First-principles data

Q: What does r²SCAN+rVV10 give for a film of SrNb₄O₆(001) on KGa₃(112)?
A: The shortest distance across is 2.63 Å and the interface dipole is -0.429 eV.

Task: estimate the r²SCAN+rVV10 result for Fm-3m Cu(111) on R-3m KLuS2(10-14).
Answer: shortest distance across 2.44 Å and interface dipole 2.06 eV

Q: What does r²SCAN+rVV10 give for a film of HfGe₂(010) on Cu₂CdGeTe₄(001)?
A: The shortest distance across is 2.31 Å and the interface dipole is -0.89 eV.

Task: estimate the r²SCAN+rVV10 result for a film of PrCd(111) on Nb₂O₅(100).
Answer: shortest distance across 2.33 Å and interface dipole -2.30 eV

Q: What does r²SCAN+rVV10 give for a film of AlGaAs₂(001) [zincblende (100)] on PtP₂(100)?
A: The shortest distance across is 2.35 Å.

Q: What does r²SCAN+rVV10 give for a film of CoGa(111) on InSe(0001) [P-6m2]?
A: The shortest distance across is 2.25 Å and the interface dipole is -0.06 eV.

Q: What does r²SCAN+rVV10 give for Fm-3m ScS(100) on Fddd BaAu2P4(111)?
A: The shortest distance across is 2.61 Å and the interface dipole is -1.12 eV.

Q: What does r²SCAN+rVV10 give for a film of YAg(110) on Sr₂B₂O₅(101)?
A: The shortest distance across is 2.28 Å and the interface dipole is 4.45 eV.

Task: estimate the r²SCAN+rVV10 result for a film of InSbS₃(001) on AlP(100).
Answer: shortest distance across 2.10 Å and interface dipole -0.475 eV

Q: What does r²SCAN+rVV10 give for a film of Ni₂Si(001) on ScAlN₂(100) [wurtzite (11-20)]?
A: The shortest distance across is 1.80 Å and the interface dipole is 2.60 eV.

Task: estimate the r²SCAN+rVV10 result for a film of LaTe(100) on Si₂CN₄(100).
Answer: shortest distance across 2.32 Å and interface dipole -1.49 eV

Task: estimate the r²SCAN+rVV10 result for a film of TiSi₂(010) [Cmcm] on B(10-11).
Answer: shortest distance across 2.16 Å and interface dipole -0.882 eV

Task: estimate the r²SCAN+rVV10 result for a film of Au(111) on BaSe₃(001), fit 2.
Answer: shortest distance across 2.57 Å and interface dipole 0.0719 eV

Task: estimate the r²SCAN+rVV10 result for a film of MnGa(001) on ZnSe(100).
Answer: shortest distance across 2.46 Å

Q: What does r²SCAN+rVV10 give for a film of PtSn(10-10) on CaO(100)?
A: The shortest distance across is 2.22 Å and the interface dipole is 2.37 eV.

Task: estimate the r²SCAN+rVV10 result for Pm-3m MgPd(110) on Cmcm InVO4(001).
Answer: shortest distance across 1.98 Å and interface dipole 0.02 eV

Task: estimate the r²SCAN+rVV10 result for a film of Ta(110) on GaSb(110).
Answer: shortest distance across 2.64 Å and interface dipole 0.687 eV

Task: estimate the r²SCAN+rVV10 result for a film of Al(111) on KAlF₄(102), fit 3.
Answer: shortest distance across 1.99 Å and interface dipole 1.45 eV

Q: What does r²SCAN+rVV10 give for a film of MgAl₂O₄(100) on LiOH(001)?
A: The shortest distance across is 1.56 Å.

Q: What does r²SCAN+rVV10 give for a film of Sc₄C₃(110) on InGaAs₂(100) [zincblende (110)]?
A: The shortest distance across is 1.97 Å.

Q: What does r²SCAN+rVV10 give for a film of CuAl₂(110) on LaSeF(0001)?
A: The shortest distance across is 2.46 Å and the interface dipole is -0.03 eV.

Q: What does r²SCAN+rVV10 give for a film of Ti₅Si₄(001) on BAs(100)?
A: The shortest distance across is 2.08 Å and the interface dipole is -0.98 eV.

Q: What does r²SCAN+rVV10 give for a film of V₃S(110) on BeO₂H₂(001)?
A: The shortest distance across is 2.17 Å and the interface dipole is 0.92 eV.

Q: What does r²SCAN+rVV10 give for a film of NbAs(001) on LiZnP(110)?
A: The shortest distance across is 2.57 Å.

Task: estimate the r²SCAN+rVV10 result for a film of TaSe₃(001) on KLaTe₂(10-14).
Answer: shortest distance across 3.14 Å and interface dipole 0.710 eV

Task: estimate the r²SCAN+rVV10 result for a film of AuSn₄(001) on CaPtO₃(011).
Answer: shortest distance across 2.10 Å and interface dipole -0.94 eV

Task: estimate the r²SCAN+rVV10 result for a film of IrF₃(0001) on BAs(110).
Answer: shortest distance across 1.31 Å and interface dipole 1.64 eV

Task: estimate the r²SCAN+rVV10 result for a film of trigonal GeO₂(10-11) on P₂O₅(100).
Answer: shortest distance across 1.55 Å

Task: estimate the r²SCAN+rVV10 result for a film of cubic La(111) on BaS(100).
Answer: shortest distance across 2.90 Å and interface dipole 1.32 eV

Q: What does r²SCAN+rVV10 give for a film of CaS(100) on MgAl₂O₄(100)?
A: The shortest distance across is 2.16 Å.

Q: What does r²SCAN+rVV10 give for a film of Au(110) on BaS₃(100), fit 3?
A: The shortest distance across is 2.33 Å and the interface dipole is 0.556 eV.

Q: What does r²SCAN+rVV10 give for a film of Ag(100) on Ba₂ZrO₄(001)?
A: The shortest distance across is 2.50 Å and the interface dipole is 2.20 eV.